r²SCAN predicts that Sc4SeS2 in R-3m has a formation energy of -1.73 eV per atom.
r²SCAN+rVV10 gives C15H5NO9Ru3S in P-1 a formation energy of -0.44 eV per atom.
PBEsol gives Ti3ZnC2 MAX phase a formation energy of -0.72 eV per atom.
Experimentally, Li2HfO3 (monoclinic, C2/c) has a formation enthalpy of -1774 kJ/mol (298 K). SevenNet-0+D3(BJ) (machine-learned potential) gives Li2HfO3 in Cmmm, #65 a formation energy of -2.93 eV per atom.
r²SCAN gives CaYMg2 in P4/mmm a formation energy of -0.09 eV per atom.
PET-MAD-S 1.6 (machine-learned potential) predicts that Ba2CuAgGe6 in Amm2, #38 has a formation energy of -0.36 eV per atom.
PET-OMat-S (machine-learned potential) gives Ta2NbC2 in C2/c, #15 a formation energy of -0.60 eV per atom.
r²SCAN gives CaPdSi3 in I4mm, #107 a formation energy of -0.52 eV per atom.